Simulation summary

When B-Ta₂O₅ (space group C2/c) is calculated with r2SCANh, the total magnetic moment per atom is 0.00 Bohr magnetons per atom.
We ran r2SCAN+U on Ce₂NpO₆ (space group P3̄m1) and found that its total magnetic moment per atom is 0.33 Bohr magnetons per atom.
We ran r²SCAN on VNi5Al4 (space group P4/mmm) and found that its total magnetic moment per atom is 0.00 Bohr magnetons per atom.
We ran r2SCAN+rVV10 on MgSc₂Se₄ (space group R3m) and found that its total magnetic moment per atom is 0.00 Bohr magnetons per atom.